First-principles data

At the r2SCAN meta-GGA level, Sr2Zn15In2 in R-3m shows a CIELAB lightness L* of 89, an a* coordinate in CIELAB color space of 1, a CIELAB b* (+ yellow, − blue) of -1 and a C*ab of 1.
According to r2SCAN meta-GGA, orthorhombic WCr2B4 in Immm has a CIELAB lightness L* of 80, an a* coordinate in CIELAB color space of 1, a CIELAB b* (+ yellow, − blue) of 7 and a C*ab of 7.
At the r2SCAN meta-GGA level, tetragonal Zn6Al in P4/nbm shows a CIELAB lightness L* of 96, an a* coordinate in CIELAB color space of 0.00, a CIELAB b* (+ yellow, − blue) of -1 and a C*ab of 1.
According to r2SCAN meta-GGA, Mg5AgAu2In2 in P4/mbm has a CIELAB lightness L* of 94, an a* coordinate in CIELAB color space of 0.00, a CIELAB b* (+ yellow, − blue) of 1 and a C*ab of 1.